First-principles data

HSEsol predicts that YPt5Al2 (space group I4/mmm) has a cell volume (16 atoms) of 245.6 Å³.

r2SCAN gives FePd5 (space group R32) a cell volume (hexagonal axes, 18 atoms) of 263.8 Å³.